Compound & Symmetry & Theory & Remark & Result \\
\hline
HgBa2FeO4 & P4/mmm & SevenNet-l3i5 (machine-learned potential) & doubtful: it relaxed to a cell whose proportions differ from the given one's by over 8% & unit cell volume (8 atoms) 146.7 Å³ \\
CuZn$_{2}$SeO$_{6}$ & C2/c, monoclinic & r²SCAN+U & - & unit cell volume (40 atoms) 424.8 Å³ \\
CaMgAuIn & Cmc21 & PET-MAD-S 1.6 (machine-learned potential) & - & unit cell volume (Z = 4) 373.4 Å³ \\
Ti$_{3}$TaMn$_{4}$ & Pmmm, orthorhombic & PBEsol & - & unit cell volume (Z = 1) 104.1 Å³ \\
AlP & Cmc2$_{1}$, orthorhombic & PBEsol & - & unit cell volume (8 atoms) 163.5 Å³ \\
AuCuSn$_{8}$ & C222, orthorhombic & SevenNet-0 (machine-learned potential) & - & unit cell volume (20 atoms) 509.1 Å³ \\
Li$_{3}$I$_{2}$Br & Cmc2$_{1}$, orthorhombic & r²SCAN+rVV10 & - & unit cell volume 704.9 Å³; number of atoms in the cell 24 \\
CuMnS2 & I-42d & r2SCAN & - & unit cell volume (16 atoms) 303.0 Å³; volume per atom 18.94 Å³ \\
NiSn & Cmcm, orthorhombic & SevenNet-l3i5 (machine-learned potential) & - & unit cell volume 132.9 Å³; number of atoms in the cell 8 \\
chalcostibite CuSbS$_{2}$ & Pnma, orthorhombic & revPBE+D3 & - & unit cell volume 313.6 Å³; number of atoms in the cell 16 \\
AlWCo$_{6}$ & P-6m2, hexagonal & PET-OMat-S (machine-learned potential) & - & unit cell volume 91.43 Å³; number of formula units Z 1 \\
Cd2Zn3HgS3Se3 & Cm & PBEsol & - & unit cell volume 566.3 Å³; number of atoms in the cell 24; volume per atom 23.59 Å³ \\
Pb$_{2}$CoNbO$_{6}$ & Fm-3m, cubic & r2SCAN & - & unit cell volume 479.2 Å³; number of atoms in the cell 40; volume per atom 11.98 Å³ \\
Co4F15 & P1 & r²SCAN+U & - & unit cell volume (Z = 1) 220.6 Å³; volume per atom 11.61 Å³ \\
IrAgCu$_{3}$ & Cm, monoclinic & PBEsol & doubtful: it relaxed to a cell whose proportions differ from the given one's by over 8% & unit cell volume 131.1 Å³; number of atoms in the cell 10; volume per atom 13.11 Å³ \\
Al$_{3}$GaS$_{4}$Se$_{2}$ & Cm, monoclinic & SevenNet-0 (machine-learned potential) & - & unit cell volume (20 atoms) 515.6 Å³; volume per atom 25.78 Å³ \\
YLuO$_{3}$ & P3m1, trigonal & MACE-MPA-0 (machine-learned potential) & - & unit cell volume (5 atoms) 66.34 Å³; volume per atom 13.27 Å³ \\
AuSnSb & P-43m, cubic & MS0 & - & unit cell volume (12 atoms) 300.8 Å³; volume per atom 25.07 Å³ \\
Ba3AsP2 & P-62m & r²SCAN+rVV10 & - & unit cell volume 408.6 Å³; number of formula units Z 2 \\
Pt$_{3}$Ag$_{5}$ & Pm, monoclinic & EAM (force field) & - & unit cell volume (8 atoms) 127.7 Å³ \\
Mo4W5 & C2/m & PBEsol & - & unit cell volume (18 atoms) 280.0 Å³ \\
Ba4SnGe & P21/m & r2SCAN & - & unit cell volume (12 atoms) 501.8 Å³ \\
La4O5Te & I-4m2 & HSE06 & - & unit cell volume (20 atoms) 407.6 Å³ \\
MgNbCuNi & F-43m, cubic & LDA & - & unit cell volume (Z = 4) 220.0 Å³ \\
InAl$_{2}$Ga$_{2}$P$_{3}$As$_{2}$ & Cm, monoclinic & HSE06 & - & unit cell volume (20 atoms) 445.9 Å³ \\
Lu$_{3}$In$_{3}$Te$_{2}$Se$_{4}$ & P1, triclinic & HSE06 & - & unit cell volume 368.0 Å³; number of atoms in the cell 12; volume per atom 30.67 Å³ \\
RbGeBr$_{3}$ & R3m, rhombohedral & r²SCAN+rVV10 & - & unit cell volume (hexagonal axes) 504.9 Å³; number of formula units Z 3 \\
TiVF6 & Fm-3m & r²SCAN+U & - & unit cell volume 479.4 Å³; number of atoms in the cell 32 \\
Fe$_{2}$Co$_{3}$Ni$_{3}$ & P-4m2, tetragonal & PET-OMat-S (machine-learned potential) & - & unit cell volume (Z = 1) 87.95 Å³ \\
Sr$_{2}$NiH$_{4}$ & I4/mmm, tetragonal & PBEsol & - & unit cell volume 192.9 Å³; number of formula units Z 2 \\
calcite-type ZnCO$_{3}$ & - & r²SCAN0 & - & unit cell volume (hexagonal axes) 276.0 Å³; number of formula units Z 6; volume per atom 9.200 Å³ \\
Ta3PdZn2 & P4/mmm & HSE06 & - & unit cell volume 97.36 Å³; number of formula units Z 1 \\